First-principles data

HSE06 run on rhombohedral scandium(III) oxide (space group R-3c, no. 167) finished: cell volume (hexagonal axes) = 348.9 Å³, number of formula units Z = 6
r²SCAN run on rhombohedral CdZnS2 (space group R3m, no. 160) finished: unit cell volume (hexagonal axes) = 268.7 Å³, number of formula units Z = 3, volume per atom = 22.39 Å³
r²SCAN run on BaPdPtGa2 (space group I-4m2) finished: unit cell volume (Z = 2) = 219.2 Å³
PBEsol run on cubic NaBaBi (space group F-43m, no. 216) finished: unit cell volume = 500.3 Å³, number of formula units Z = 4
PBE run on tetragonal silver aluminium telluride (space group I-42d, no. 122) finished: unit-cell volume (16 atoms) = 500.4 Å³, volume per atom = 31.27 Å³
rev-vdW-DF2 run on hexagonal ruthenium monoaluminide (space group P63/mmc, no. 194) finished: unit cell volume = 56.25 Å³, number of formula units Z = 2
r²SCAN run on monoclinic CaHf5Pd (space group P2/m, no. 10) finished: cell volume V (28 atoms) = 626.4 Å³
SOGGA run on trigonal RbNaHgF6 (space group P312, no. 149) finished: cell volume (Z = 1) = 174.3 Å³
HSE06 run on orthorhombic LaCoSi2 (space group Cmcm, no. 63) (remark: doubtful) finished: cell volume (Z = 4) = 297.1 Å³, volume per atom = 18.57 Å³
r²SCAN run on B2 iron rhodium finished: cell volume = 26.78 Å³, number of formula units Z = 1
r²SCAN+rVV10 run on cubic Cs3SbS3 (space group P213, no. 198) finished: volume of the conventional unit cell = 1066 Å³, number of formula units Z = 4
PBEsol run on orthorhombic Ir3Pd3Ge2Si (space group Amm2, no. 38) finished: unit-cell volume (Z = 2) = 259.8 Å³, volume per atom = 14.43 Å³
r²SCAN+D3(BJ) run on C4Br6 (space group C2/m) finished: unit cell volume = 626.0 Å³, number of formula units Z = 2, volume per atom = 31.30 Å³
r²SCAN run on tetragonal Cr7PdGa4 (space group P4/mmm, no. 123) finished: unit cell volume (Z = 1) = 163.6 Å³
r²SCAN+U run on orthorhombic CuTi2O5 (space group Cmcm, no. 63) finished: conventional cell volume = 365.4 Å³, number of formula units Z = 4
r²SCAN-L run on monoclinic KLaHf2O6 (space group C2/m, no. 12) finished: unit-cell volume = 374.3 Å³, number of atoms in the cell = 20